{"formula": "Y2CuAs2", "sg": "P63/mmc", "xc": "r2SCAN", "Drude plasma energy ħΩ_p [eV]": 3.25, "Fermi velocity vF (rms) [×10⁵ m/s]": 5.24, "figure of merit ρ0λ [×10⁻¹⁶ Ω m²]": 24.9, "ħω_p,min [eV]": 2.49, "ħω_p (max) [eV]": 3.57, "ρλ along the most favorable axis [×10⁻¹⁶ Ω m²]": 20.6}